Calculated properties

With DFT (r2SCAN), we obtain for GaAl2P2Sb (space group I-4m2) (+3% biaxial strain in the (001) plane) a lowest optical phonon frequency at Γ (imaginary shown as negative) of 80.04 cm^-1, a mean phonon thermal conductivity κ$_{ph}$ at a temperature of 300 K of 28.44 W/(m K), a basal-plane (⊥ c) lattice thermal conductivity at T = 300 K of 33.82 W/(m K) and an isotropic average of the lattice thermal conductivity tensor at 300 K in the absence of isotopic disorder of 29.30 W/(m K).
Calculations on the (101) surface plane of Nb$_3$Si$_2$ (space group P4/mbm) (6.2 Å film) with hybrid DFT (HSE06) yield a mean density of states in a window of roughly ±0.2 eV centred on E$_F$ of 0.462 states/eV per atom.
With r2SCAN+rVV10, we obtain for BaAl2S4 (space group P4/nbm) a phonon free energy at 50 K of 46 meV per atom, a phonon free energy at 100 K of 43 meV per atom, a phonon free energy at 200 K of 28 meV per atom, a phonon free energy at 298 K of 4 meV per atom, a phonon free energy at 600 K of -110 meV per atom and a phonon free energy at 1000 K of -319 meV per atom.
Calculations on Sn-119 Mossbauer data on Pd$_{12}$Cu$_6$Sn (space group R$\bar{3}$) with DFT (r2SCAN) yield a tin isomer shift referenced to SnO$_2$ or CaSnO$_3$ of 1.38 mm/s, a ΔE$_Q$(Sn) of -0.05 mm/s, an electric field gradient V$_{zz}$ at Sn of 0.60 ×10²¹ V/m² and a quadrupole asymmetry parameter for tin of 0.00.
Calculations on holes trapped by the film itself in amorphous W$_{0.25}$O$_{0.75}$ (mean over sites) with DFT (r2SCAN) (remark: the same calculation in HSE06 failed its lab check; a learned potential made the glass) yield an E(2+/1+) - E$_{VBM}$ of 1.03 eV, an E(1+/0) - E$_{VBM}$ of 0.24 eV and an E(2+/0) - E$_{VBM}$ of 0.64 eV.
Calculations on TlPaSiO$_5$ (space group C2/c) with hybrid DFT (HSE06) yield a calculated direct gap E$_g$^dir of 4.01 eV, a calculated band gap including spin-orbit coupling of 3.88 eV and a calculated spin-orbit-corrected direct band-gap energy of 3.88 eV.
With r2SCAN+rVV10 shifted to the HSE06 gap, we obtain for C$_{18}$H$_{21}$N (space group P$\bar{1}$) a refractive index for 589 nm light polarised at an angle of 17° to the a-axis of 1.66, a refractive index for 589 nm light polarised parallel to the c-axis of 1.76 and an index of refraction at 32° to the b-axis for a wavelength of 589 nm of 1.79.
Calculations on Pt$_2$ZrGe (space group Cmcm) with DFT (r2SCAN) yield an electric field gradient V$_{zz}$ at Zr of -2.61 ×10²¹ V/m², a quadrupole asymmetry parameter for zirconium of 0.86, a modulus of the zirconium nuclear quadrupole coupling e²Qq/h of 11.1 MHz, a Zr NQR frequency ν$_{NQR}$ (highest line) of 3.01 MHz and an electric field gradient V$_{zz}$ at Ge of -1.10 ×10²¹ V/m².
Calculations on N substituting for O neighboring N substituting for O (NO–NO) in cuprite (red copper oxide) with hybrid DFT (HSE06) yield a magnetic moment (q = -1) of 1 μB and a magnetic moment (q = -2) of 0 μB.
With DFT (r2SCAN), we obtain for ScHf$_2$Pt$_3$ (space group Pmmn) a 3d-projected electron count per Sc site in the occupied bands of 1.7, a Sc 3d-band center vs. E$_F$ (occupied states) of -2.77 eV, a 5d-projected electron count per Hf site in the occupied bands of 2.9, a Hf 5d-band center vs. E$_F$ (occupied states) of -3.35 eV, a 5d-projected electron count per Pt site in the occupied bands of 8.9 and a Pt 5d-band center vs. E$_F$ (occupied states) of -4.06 eV.
Calculations on Sc8Si3Te4Se (space group R-3m) with DFT (r2SCAN) yield a Drude plasma frequency of 3.11 eV, a Fermi velocity v$_F$ (rms) of 5.08 ×10⁵ m/s, a ρ$_0$ × λ of 26.8 ×10⁻¹⁶ Ω m², a minimum plasma frequency of 2.61 eV, a largest principal plasma frequency of 3.33 eV and a ρ × λ (best axis) of 24.0 ×10⁻¹⁶ Ω m².
With r2SCAN with HSE06 band edges, we obtain for Mn on Mg's site in forsterite (Mg2SiO4) (space group Pnma) (site 4c at 0.22 0.25 0.49) a PL band width W(300 K) for electron capture by the +1 state of 0.87 eV.
With r2SCAN+U, we obtain for ScZrV$_2$O$_6$ (space group P1) a ⟨q$_{Bader}$⟩(Sc) of 2.09 e, a ⟨q$_{Bader}$⟩(Zr) of 2.62 e, a ⟨q$_{Bader}$⟩(V) of 1.76 e and a ⟨q$_{Bader}$⟩(O) of -1.37 e.
Calculations on Lu substituting for In in phi-AgIn2 (space group I4/mcm) (1 in 16) with DFT (r2SCAN) yield a mean density of states in a window of roughly ±0.4 eV centred on E$_F$ of 0.370 states/eV per atom.
Calculations on Mg$_2$RhSi$_3$ (space group P6$_3$/mmc) with DFT (r2SCAN) yield a Drude plasma frequency of 2.43 eV, a Fermi velocity v$_F$ (rms) of 3.93 ×10⁵ m/s, a ρ$_0$ × λ of 36.5 ×10⁻¹⁶ Ω m², a minimum plasma frequency of 1.83 eV, a largest principal plasma frequency of 3.31 eV and a ρ × λ (best axis) of 20.0 ×10⁻¹⁶ Ω m².
Calculations on GaCr5Se8 (space group F-43m) with DFT (r2SCAN) yield a bulk elastic modulus of 76 GPa.